the lithium platinum oxide LiPt$_3$O$_4$ (space group Pm$\bar{3}$n, no. 223) was studied in DFT-PBE, where its net magnetic moment equals 0.00 μB/atom.
Within DFT-r2SCAN, the scandium niobium oxide ScNbO$_3$ (space group Imm2, no. 44) is found to have a net magnetic moment of 0.00 μB/atom.
Within DFT-r2SCAN, Sc$_2$CSb (space group P6$_3$/mmc, no. 194) is found to have a net magnetic moment of 0.00 μB/atom.
La$_2$Rh$_2$InSnGe$_2$ (space group Immm, no. 71) was studied in DFT-r2SCAN, where its net magnetic moment equals 0.00 μB/atom.
Within DFT-r2SCAN, KRhF7 (space group C2/m) is found to have a net magnetic moment of 0.33 μB/atom.
the lanthanum telluride LaTe$_3$ (space group Cmcm, no. 63) was studied in rev-vdW-DF2, where its net magnetic moment equals 0.00 μB/atom.
Within DFT-PBE, half-Heusler MnCoSb (space group F-43m) is found to have a net magnetic moment of 1.00 μB/atom. Experiment gives MnCoSb (F-43m) a saturation moment per atom of 1.4 μB (C1b).
Within DFT-PBE, the potassium platinum sulfide K$_2$PtS$_2$ (space group Immm, no. 71) is found to have a net magnetic moment of 0.00 μB/atom.
Within r²SCAN+rVV10, ZnAl2Te (space group P4/mmm) is found to have a net magnetic moment of 0.00 μB/atom.
Within r²SCAN+U, the actinium manganese vanadium oxide Ac$_2$MnVO$_6$ (space group C2/m, no. 12) is found to have a net magnetic moment of 0.00 μB/atom.
intermetallic CsHf$_3$Pd$_5$ (space group Amm2, no. 38) was studied in r²SCAN+rVV10, where its net magnetic moment equals 0.00 μB/atom.
double perovskite La$_2$NiTiO$_6$ was studied in r²SCAN+U, where its net magnetic moment equals 0.00 μB/atom.
Na$_2$(BF$_4$)F (space group P2/c, no. 13) was studied in DFT-r2SCAN, where its net magnetic moment equals 0.00 μB/atom.
the sodium cobalt fluoride Na$_3$CoF$_6$ (space group R$\bar{3}$, no. 148) was studied in r²SCAN+U, where its net magnetic moment equals 0.00 μB/atom.
Within DFT-r2SCAN, NaGeB3 (space group Pm) is found to have a net magnetic moment of 0.00 μB/atom.
Within vdW-DF-cx, LuIrOSe$_2$ (space group P$\bar{3}$m1, no. 164) is found to have a net magnetic moment of 0.00 μB/atom.
intermetallic CePtBi (space group F$\bar{4}$3m, no. 216) was studied in DFT-r2SCAN, where its net magnetic moment equals 0.00 μB/atom.
Within optB86b-vdW, the cesium tin antimonide CsSnSb (space group P6$_3$mc, no. 186) is found to have a net magnetic moment of 0.00 μB/atom.
Within DFT-r2SCAN, the thallium copper zinc selenide TlCuZnSe$_2$ (space group I$\bar{4}$m2, no. 119) is found to have a net magnetic moment of 0.00 μB/atom.
Li3MgOsO5 (space group C2/c) was studied in DFT-r2SCAN, where its net magnetic moment equals 0.00 μB/atom.
Within DFT-PBE, intermetallic GdPtSn (space group P$\bar{6}$2m, no. 189) is found to have a net magnetic moment of 0.00 μB/atom.
CaAg2 (space group P63/mmc) was studied in DFT-r2SCAN, where its net magnetic moment equals 0.00 μB/atom.
intermetallic Ta$_5$Mo$_2$Re (space group P4/mmm, no. 123) was studied in DFT-r2SCAN, where its net magnetic moment equals 0.00 μB/atom.
Within DFT-r2SCAN, intermetallic Pd$_4$ZnAl$_3$ (space group R$\bar{3}$m, no. 166) is found to have a net magnetic moment of 0.00 μB/atom.
Within DFT-r2SCAN, the lithium copper hafnium selenide LiCuHfSe$_3$ (space group Cmc2$_1$, no. 36) is found to have a net magnetic moment of 0.00 μB/atom.
Within r²SCAN+rVV10, YAl3C3 (space group R3m) is found to have a net magnetic moment of 0.00 μB/atom.
the scandium vanadium boride ScVB$_4$ (space group P6/mmm, no. 191) was studied in DFT-r2SCAN, where its net magnetic moment equals 0.00 μB/atom.
TaNiSi (space group P-62m) was studied in DFT-PBE, where its net magnetic moment equals 0.00 μB/atom.
the rubidium lutetium cadmium fluoride RbLuCdF$_6$ (space group P$\bar{3}$, no. 147) was studied in DFT-r2SCAN, where its net magnetic moment equals 0.00 μB/atom.
Within DFT-PBE, GaSi$_2$Te (space group P$\bar{3}$m1, no. 164) is found to have a net magnetic moment of 0.00 μB/atom.
the thulium aluminum silicide TmAlSi (space group Cmcm, no. 63) was studied in DFT-r2SCAN (remark: 4f moments left out), where its net magnetic moment equals 0.00 μB/atom.
Ac$_4$O$_5$Te (space group P$\bar{3}$m1, no. 164) was studied in DFT-HSE06, where its net magnetic moment equals 0.00 μB/atom.